glassy Se68Sb32 was studied in r2SCAN+rVV10 (remark: a learned potential made the glass), where its mean coordination equals 2.46 and its formation energy equals -0.122 eV/atom.